Simulation summary

Within DFT (r2SCAN), rhombohedral ordered Hg₀.₈Zn₀.₂Se in R3m is found to have a lowest zone-center optical phonon frequency (negative if imaginary) of 16.84 cm⁻¹.
Within DFT (r2SCAN), orthorhombic CaKCsBrI₃ in Imm2 (lattice parameters set to CsRbCaBrI₃ values) is found to have a lowest zone-center optical phonon frequency (negative if imaginary) of -39.55 cm⁻¹.
Within PET-OMat-S (machine-learned potential), rhombohedral Ga₄C₃ in R3̄m is found to have a lowest zone-center optical phonon frequency (negative if imaginary) of 91.20 cm⁻¹.
Within PET-OMat-S (machine-learned potential), orthorhombic Mg₂GeO₄ in Imma (under uniaxial strain of +1% in the [001] direction) is found to have a lowest zone-center optical phonon frequency (negative if imaginary) of 159.0 cm⁻¹.
Sr6AsN in C2/m (-2% uniaxial strain along [100]) was studied in DFT (r2SCAN), where its lowest zone-center optical phonon frequency (negative if imaginary) equals 51.80 cm⁻¹.
Within hybrid DFT (HSE06), δ-Ni₂Al₃ (uniaxially strained by -3% along [112̄0], zero transverse strain) is found to have a lowest zone-center optical phonon frequency (negative if imaginary) of 212.1 cm⁻¹.
Within DFT (PBEsol), tetragonal Nb₄Ta₃ in I4/mmm (-2.4% biaxial strain in (001), no Poisson relaxation) is found to have a lowest zone-center optical phonon frequency (negative if imaginary) of 41.21 cm⁻¹.
TaTiMo2P4 in Amm2 was studied in DFT (PBEsol), where its lowest zone-center optical phonon frequency (negative if imaginary) equals 123.8 cm⁻¹, its electron-phonon coupling constant λ equals 0.223 and its mean free path le of conduction electrons at 300 K equals 9.134 nm.
Within Stillinger-Weber (force field), HgCd3Se2Te2 in R3m is found to have a lowest zone-center optical phonon frequency (negative if imaginary) of 34.50 cm⁻¹.
Within DFT (r2SCAN), MgIn2SnAs4 in I-42m is found to have a lowest zone-center optical phonon frequency (negative if imaginary) of 60.78 cm⁻¹.
Within PET-OMAD-S (machine-learned potential), orthorhombic Al₇Ag in Pmmm is found to have a lowest zone-center optical phonon frequency (negative if imaginary) of 72.51 cm⁻¹.
monoclinic Ga₂CuLiSe₂S₂ in C2 was studied in hybrid DFT (HSE06), where its lowest zone-center optical phonon frequency (negative if imaginary) equals 74.76 cm⁻¹.